r²SCAN run on Mg3Zr4N7 in C2/m finished: E_f = -1.66 eV/atom
r²SCAN with HSE06 band edges run on ordered ZnTe0.125Se0.875 in #216, antisite Se on the Te sublattice, in the growth that favours it most (remark: Its formation energy is below zero at every Fermi level, so either the crystal takes up this defect in bulk, or a competing phase that would limit it isn't listed) finished: E_form (E_F at midgap) = -0.25 eV
PET-MAD-S 1.6 (machine-learned potential) run on CaIrGa3 in #107 finished: E_f = -0.56 eV/atom
r²SCAN+rVV10 run on a-Ta–Al–O (20.6 at.% Ta, 11.1 at.% Al and 68.3 at.% O) (remark: a learned potential made the glass; this method failed its lab check; its conductivities tend to be low) finished: Allen–Feldman (AF) thermal conductivity at T = 300 K = 0.729 W m-1 K-1, thermal diffusivity (300 K) = 0.325 mm²/s